{"formula": "tetragonal Hf2N2O", "sg": "I4/mmm, tetragonal", "xc": "PBEsol", "remark": "doubtful", "unit cell volume [Å³]": 172.5, "number of formula units Z": 2}
{"formula": "trigonal SnCSi2Se8", "sg": "P3m1, trigonal", "xc": "SevenNet-l3i5 (machine-learned potential)", "unit cell volume (Z = 1) [Å³]": 627.8}
{"formula": "rhombohedral Rb2LiGaF6", "sg": "R-3m, rhombohedral", "xc": "r2SCAN", "unit cell volume (hexagonal axes) [Å³]": 838.2, "number of atoms in the cell": 60, "volume per atom [Å³]": 13.97}
{"formula": "monoclinic Sc2AgP2O", "sg": "C2/m, monoclinic", "xc": "MACE-MPA-0 (machine-learned potential)", "unit cell volume (Z = 4) [Å³]": 390.8, "volume per atom [Å³]": 16.28}
{"formula": "tetragonal RuPt3", "sg": "P4/mmm, tetragonal", "xc": "r2SCAN", "unit cell volume (4 atoms) [Å³]": 59.33, "volume per atom [Å³]": 14.83}
{"formula": "rhombohedral LiAlGe2Si7As2", "sg": "R3m, rhombohedral", "xc": "r2SCAN", "unit cell volume (hexagonal axes, 39 atoms) [Å³]": 825.2, "volume per atom [Å³]": 21.16}
{"formula": "tetragonal SrAuGe3", "sg": "I4mm, tetragonal", "xc": "r2SCAN+rVV10", "unit cell volume [Å³]": 213.5, "number of atoms in the cell": 10}
{"formula": "monoclinic SrMgTe2", "sg": "P2/m, monoclinic", "xc": "r2SCAN+rVV10", "unit cell volume (8 atoms) [Å³]": 282.9}
{"formula": "monoclinic Mg4W3O14", "sg": "C2/c, monoclinic", "xc": "r2SCAN+U", "unit cell volume (Z = 4) [Å³]": 937.4, "volume per atom [Å³]": 11.16}
{"formula": "CsGdMo2O8", "sg": "P2/c", "xc": "r2SCAN", "unit cell volume (Z = 2) [Å³]": 395.8}
{"formula": "hexagonal Nb2SnB2", "sg": "P-6m2, hexagonal", "xc": "PBE", "unit cell volume (5 atoms) [Å³]": 68.55, "volume per atom [Å³]": 13.71}
{"formula": "Sr", "sg": "Fm-3m", "xc": "PBEsol", "unit cell volume (4 atoms) [Å³]": 207.6, "volume per atom [Å³]": 51.90}
{"formula": "tetragonal Sc2HfAlN", "sg": "P4/mmm, tetragonal", "xc": "PBEsol", "unit cell volume [Å³]": 82.83, "number of atoms in the cell": 5}
{"formula": "CdHgMg2SSe3", "sg": "Cm", "xc": "PBEsol", "unit cell volume (32 atoms) [Å³]": 847.4}
{"formula": "rhombohedral ordered Mg0.5Hg0.5S", "sg": "R3m, rhombohedral", "xc": "r2SCAN", "unit cell volume (hexagonal axes, 12 atoms) [Å³]": 291.5, "volume per atom [Å³]": 24.29}
{"formula": "orthorhombic Ni4ZnO5", "sg": "Immm, orthorhombic", "xc": "r2SCAN", "remark": "not the ground state", "unit cell volume (Z = 2) [Å³]": 185.5}
{"formula": "triclinic TaXeF7", "sg": "P1, triclinic", "xc": "r2SCAN+D4", "unit cell volume [Å³]": 161.7, "number of formula units Z": 1, "volume per atom [Å³]": 17.97}
{"formula": "cubic TiV4Cr", "sg": "F-43m, cubic", "xc": "OFR2", "unit cell volume (Z = 4) [Å³]": 327.2}
{"formula": "hexagonal Hf3Sn", "sg": "P6_3/mmc, hexagonal", "xc": "HSE06", "unit cell volume [Å³]": 173.0, "number of atoms in the cell": 8, "volume per atom [Å³]": 21.62}
{"formula": "monoclinic In2SnGeO7", "sg": "Cm, monoclinic", "xc": "PBEsol", "unit cell volume (22 atoms) [Å³]": 304.0}
{"formula": "orthorhombic Ba2La2SbAs", "sg": "Cmcm, orthorhombic", "xc": "PET-OMat-S (machine-learned potential)", "unit cell volume [Å³]": 879.4, "number of formula units Z": 4, "volume per atom [Å³]": 36.64}
{"formula": "tetragonal Cs2GeCl4Br2", "sg": "I4/mmm, tetragonal", "xc": "r2SCAN", "unit cell volume (Z = 2) [Å³]": 578.0}
{"formula": "atokite (Pd3Sn)", "xc": "rev-vdW-DF2", "unit cell volume (Z = 1) [Å³]": 64.48}
{"formula": "orthorhombic ordered Si0.5Ge0.5", "sg": "Imm2, orthorhombic", "xc": "Tersoff (force field)", "unit cell volume [Å³]": 425.5, "number of atoms in the cell": 20, "volume per atom [Å³]": 21.28}